DFT-r2SCAN run on tetragonal barium molybdate, uniaxial [100] strain of +3%, laterally clamped finished: harmonic mean of the directional hole effective masses = 3.350 m_0, elastic strain energy = 3.781 meV per atom, axial stress under uniaxial loading (tensile positive) = 2.723 GPa
DFT-r2SCAN run on tetragonal TiSiO₄ (titanium orthosilicate) [P4̄2₁m], (001)-oriented surface, film thickness 11.4 Å finished: theoretical E_g (direct) = 2.033 eV
DD-r²SCANH run on orthorhombic MgCdZn₂S₄ (magnesium cadmium zinc sulfide) [Amm2] finished: theoretical bandgap = 3.70 eV
DFT-r2SCAN run on monoclinic intermetallic MgCu₂Au₂ [C2/m] (remark: metallic, and in good metals electrons carry most of the heat) finished: ratio of bulk to shear moduli (K/G) = 3.62, longitudinal elastic wave velocity (v_l) = 3.78 km s⁻¹, transverse sound velocity = 1.70 km s⁻¹, mean sound speed = 1.92 km s⁻¹, Debye temperature = 231 K, minimum lattice thermal conductivity = 0.66 W m⁻¹ K⁻¹
r²SCAN shifted to the HSE06 gap with spin–orbit coupling run on cubic K₂LaNpO₆ (potassium lanthanum neptunium oxide) [Fm3̄m] finished: n(0) = 1.97, ε_∞ = 3.90, index of refraction at 589 nm = 2.04, Abbe no. = 19, direct optical absorption onset E_onset at 1 μm⁻¹ = 3.27 eV, theoretical blueshift of the absorption onset from the bandgap = 0.52 eV
r²SCAN+rVV10 run on tetragonal Cs₂HgO₂ (cesium mercury oxide) [I4/mmm] finished: VB1–VB2 splitting = 0.00 eV
r²SCAN+rVV10 run on tetragonal Mg₂HgZn₂Se₅ (magnesium mercury zinc selenide) [I4̄m2], neutral Se vacancy, 4f position, fractional coordinates 0, 0.5, 0.06, Se-rich chemical potential finished: energy of formation with atoms fixed at their unrelaxed positions = 3.79 eV, net magnetic moment change Δμ = 0.0 μB
DFT-r2SCAN run on tetragonal intermetallic Zr₃Ru₂Ag [P4/mmm] finished: principal component of the electric field gradient at the ruthenium site = -0.74 ×10²¹ V/m², η of the EFG at Ru = 0.00, Ru NQCC (absolute value) = 8.23 MHz, maximum ruthenium nuclear quadrupole resonance (NQR) frequency = 2.47 MHz, principal component of the electric field gradient at the silver site = 3.53 ×10²¹ V/m², η of the EFG at Ag = 0.00
dielectric-dependent PBE0 run on a-Zr₀.₈Si₀.₂O₂/GaN (remark: a learned potential made the glass) finished: theoretical gate dielectric bandgap = 6.102 eV
DFT-r2SCAN run on SrCu2GeSe4 [Ama2] finished: convex hull distance ΔE_hull = 12 meV per atom, cohesive energy per atom = 3.76 eV per atom, density = 5.24 g/cc [experimental value: density 5.279 g/cm³ (orthorhombic, single crystal, from X-ray cell)]
r²SCAN+rVV10 run on trigonal Fe₂HfSe₄ (iron hafnium selenide) [P3̄m1] finished: ΔE_f = -0.86 eV per atom
DFT-r2SCAN run on orthorhombic Ba₄BiO₈Sb [Cmmm] finished: average volume of barium atoms by Bader partitioning = 24.9 Å³, average volume of bismuth atoms by Bader partitioning = 15.9 Å³, average volume of antimony atoms by Bader partitioning = 9.0 Å³, average volume of oxygen atoms by Bader partitioning = 15.4 Å³
DFT-r2SCAN run on Cs2Li3GaO4 [Ibam] finished: 2p orbital population per O atom (occupied states) = 5.3, centre of gravity of the occupied O 2p states with respect to the top of the valence band = -1.06 eV
DFT-r2SCAN run on Mn2FeB4 [Immm], (150) surface finished: surface energy per unit area = 2.20 J/m2
DFT-HSE06 run on trigonal Al₃Ga₃P₂Sb₄ [P3m1], -1.5% strain applied along the [112̄0] axis finished: theoretical E_g (direct) = 0.182 eV
r²SCAN+rVV10 run on trigonal MoSe₄Te₂W₂ [P3m1] finished: electron effective mass in the ab plane = 0.49 m_0